| Formula | Symmetry | System | Functional | Remark | Result |
|---|---|---|---|---|---|
| a-W76Zr24 | - | - | r²SCAN | a learned potential made the glass; some cells are partly ordered | Kubo-Greenwood resistivity at 300 K 148 μΩ cm |
| Pt4NiCu5 | P4/mmm, tetragonal | - | r²SCAN | - | optical reflectance for 589 nm light 65.18 %; index of refraction at 589 nm 2.114; extinction coefficient at 589 nm 3.820; index of refraction at 193 nm 1.305; extinction coefficient at 193 nm 1.674 |
| CsSb(PO4)2 | P-3 | F on O's site, site 2d at 1/3 2/3 0.15 | HSE | - | (+/−) thermodynamic transition level above the valence band edge 3.28 eV; (+/−) thermodynamic transition level below the conduction band edge 1.96 eV |
| Ag3WO3F3 | R3, rhombohedral | - | HSE | - | average electron effective mass 0.64 m0 |